Task: estimate the DFT-PBEsol result for manganese indium aluminum carbide (Mn$_{4}$InAlC$_{2}$) (space group P-6m2) (remark: other calculations of this phase find no net moment).
Answer: M$_{tot}$ per f.u. 7.00 Bohr magnetons

Task: estimate the r2SCAN+D4 result for Ce2SiBr2 (space group R-3m) (remark: the magnetic order is undecided).
Answer: net moment 0.00 μB/formula unit

Task: estimate the DFT (r2SCAN) result for GeCr$_{2}$SiSe$_{6}$ (space group R3) (remark: another spin order may be lower).
Answer: net moment 6.0 μB/formula unit

Task: estimate the DFT (r2SCAN) result for Fe5Pt4Mn (space group P4/mmm) (remark: another spin order may be lower).
Answer: total magnetic moment per formula unit 19.94 μB

Q: What does DFT (r2SCAN) give for barium bismuth bromide (BaBiBr) (space group P4/nmm)?
A: The magnetic moment per formula unit is 0.00 μB.

Q: What does r2SCAN+rVV10 give for Li$_{2}$ZnGeSe$_{2}$S$_{2}$ (space group C2)?
A: The total magnetic moment per formula unit is 0.00 μB.

Q: What does r2SCAN+rVV10 give for In4Al15BAs20 (space group P1)?
A: The total magnetic moment per formula unit is 0.00 μB.

Q: What does GAM give for MnFe$_{5}$PtPd intermetallic (space group Amm2) (remark: doubtful: it relaxed to a cell whose proportions differ from the given one's by over 8%; another spin order may be lower)?
A: The magnetic moment is 19.51 μB per formula unit.

Q: What does DFT (r2SCAN) give for cadmium scandium oxide (CdSc$_{2}$O$_{4}$) (space group Cmcm)?
A: The magnetic moment per formula unit is 0.00 μB.

Task: estimate the r2SCAN+rVV10 result for wurtzite-derived Zn$_{2}$PN$_{3}$.
Answer: net moment 0.00 μB/formula unit

Q: What does r2SCAN+rVV10 give for SrAlGeH (space group P3m1)?
A: The net magnetic moment is 0.00 μB per formula unit.

Q: What does DFT (r2SCAN) give for indium(II) sulfide (space group Pnnm)?
A: The total magnetic moment per formula unit is 0.00 μB.